## C12H32Br2CuO10 (space group P-1)
HSE06 results
calculated min. direct gap: 3.42 eV

## ZnGaAlAs₂Se (space group P3m1)
HSE06 results
calculated min. direct gap: 1.71 eV
crystallographic density Dx: 4.70 g/cm^3
formation energy ΔEcp relative to the most competing phases: 8 meV per atom

## sarabauite (CaSb₁₀O₁₀S₆)
HSE06 results
calculated min. direct gap: 2.52 eV
calculated band gap in the presence of spin-orbit coupling: 2.46 eV
calculated direct band gap with SOC: 2.47 eV

## Ge₂IF₃ (space group C222₁)
HSE06 results
calculated min. direct gap: 3.93 eV
calculated band gap in the presence of spin-orbit coupling: 3.62 eV
calculated direct band gap with SOC: 3.72 eV

## ZnB₂Se₄ (space group I-4)
r2SCAN+rVV10 results
calculated min. direct gap: 2.72 eV

## AuSbO₄ (space group Cc)
r²SCAN results
calculated min. direct gap: 1.09 eV
calculated band gap in the presence of spin-orbit coupling: 0.82 eV

## CdZnSn₂Sb₄ (space group I-4)
GW (G0W0@HSE06) results
calculated min. direct gap: 0.35 eV
quasiparticle weight at the valence band maximum: 0.75
QP renormalization factor Z_CBM: 0.76

## SeBr₃Cl (space group Pmn2₁)
HSE06 results
calculated min. direct gap: 2.71 eV
calculated band gap in the presence of spin-orbit coupling: 2.16 eV

## Cs₂SrU₂S₇ (space group I4/mmm)
HSE06 results
calculated min. direct gap: 1.98 eV

## rhombohedral boron carbide
r2SCANh results
calculated min. direct gap: 2.47 eV
lab value: band gap 2.0 eV (icosahedral)

## TlAgTeCl₆ (space group P312)
HSE06 results
calculated min. direct gap: 3.23 eV
calculated band gap in the presence of spin-orbit coupling: 2.58 eV
calculated direct band gap with SOC: 2.95 eV

## Hf3Zr3W4N6S8Br4F2 (space group P3)
HSE06 results
calculated min. direct gap: 2.04 eV

## Mn₂ScSe₃ (space group C2/m)
HSE06 results
calculated min. direct gap: 0.39 eV

## Ba₃GaAs₃ (space group Pnma)
HSE06 results
calculated min. direct gap: 0.86 eV
calculated band gap in the presence of spin-orbit coupling: 0.80 eV

## K₅PtO₂Te (space group P4/mmm)
r2SCAN+rVV10 results
calculated min. direct gap: 0.37 eV
calculated band gap in the presence of spin-orbit coupling: 0.34 eV

## Li4MgPoO6 (space group C2)
r²SCAN results
calculated min. direct gap: 2.61 eV
calculated band gap in the presence of spin-orbit coupling: 2.44 eV

## CsK₂InP₂ (space group Ibam)
HSE06 results
calculated min. direct gap: 1.40 eV
calculated band gap in the presence of spin-orbit coupling: 1.41 eV

## BaSb2B2O7 (space group R32)
HSE06 results
calculated min. direct gap: 4.15 eV

## Pb₄GeTeS₄ (space group R-3m)
HSE06 results
calculated min. direct gap: 0.57 eV
calculated band gap in the presence of spin-orbit coupling: 0.21 eV

## Ba₂Ce₃O₈ (space group C2/m)
HSE06 results
calculated min. direct gap: 4.32 eV
calculated band gap in the presence of spin-orbit coupling: 4.16 eV
calculated direct band gap with SOC: 4.18 eV

## Mg₂BeO₃ (space group C2/c)
r²SCAN results
calculated min. direct gap: 4.63 eV

## praseodymium metaphosphate (space group C222₁)
HSE06 results
remark: 4f levels left out
calculated min. direct gap: 7.47 eV

## LiNbO3-type ZnSnO3 (space group R3c)
GW (G0W0@r2SCAN) results
calculated min. direct gap: 3.57 eV
quasiparticle weight at the valence band maximum: 0.77
QP renormalization factor Z_CBM: 0.83
calculated band gap in the presence of spin-orbit coupling: 3.56 eV
calculated direct band gap with SOC: 3.56 eV
lab value: band gap 3.4 eV

## RbSF₅ (space group Pnma)
r²SCAN results
calculated min. direct gap: 5.38 eV